r²SCAN gives Sn4OF6 in P212121 a strongest infrared line of 344 cm-1, a strongest infrared line's intensity of 409 km/mol, a total infrared intensity of 4928 km/mol and a highest polar longitudinal frequency of 625 cm-1. PET-OMAD-S (machine-learned potential) predicts that GeSiTa2Zr2 in Imma (biaxially strained by +2% in the (001) plane, cell otherwise fixed) (remark: without LO-TO splitting) has a highest zone-center phonon frequency of 327 cm⁻¹. r²SCAN with HSE06 band edges predicts that interstitial H in LaAlO3 in Cmcm (in the growth that favours it most) has a formation energy with Fermi level at valence band top (charge +1) of -2.09 eV, a formation energy with Fermi level at valence band top (charge 0) of 2.86 eV and a formation energy with Fermi level at valence band top (charge -1) of 5.83 eV. LDA gives Au4BaPt in Cmmm a lowest optical phonon at the zone centre (negative if imaginary) of 57.73 cm⁻¹. r²SCAN predicts that Cu2MnIn in Fm-3m has a rms displacement along one axis at 298 K (Cu) of 0.121 Å, a rms displacement along one axis at 298 K (Mn) of 0.094 Å and a rms displacement along one axis at 298 K (In) of 0.103 Å. r²SCAN gives LaCoRhGe2 in I-4m2 a quadrupole coupling size (Ge) of 39.0 MHz and a highest NQR line (Ge) of 6.40 MHz. r²SCAN+U predicts that NbO8Sr4V in Cmmm has an energy above hull of 0.0 meV/atom and a density of 5.25 g/cm³. r²SCAN predicts that the L21 Au2InPr(111) surface (top layer In, then Au and, on the other side, top layer Au, then Pr) has a mean surface energy of 1.00 J/m² and a mean tensile surface stress averaged over directions of 1.3 N/m. PBEsol predicts that the (001) surface of Ca2RhF8 in C2/m (8.5 Å film) has a surface electron affinity of 6.06 eV. PET-OMat-S+D3(BJ) (machine-learned potential) gives Cd2S2Te3Zn3 in R3m (ε_biax = +0.8% in the (0001) plane) a lowest optical phonon at the zone centre (negative if imaginary) of 24.98 cm⁻¹. r²SCAN gives Hf2N2O in I4/mmm a band gap's slope at 300 K of -0.30 meV/K, a band gap's zero point shift of -245 meV, a band gap's shift at 300 K of -295 meV, a band gap's change from 0 to 300 K of -50 meV and a mean electronic permittivity of 4.90. PBEsol gives a neutral chromium self-interstitial in AlCr3Se8Zn2 in R-3m (supercell of 28 atoms) (remark: doubtful: the moment doesn't fit the electron count, so bands are partly filled on this k-mesh) a net spin moment of the cell of 22.59 μB and a largest spin moment on one atom of 3.627 μB.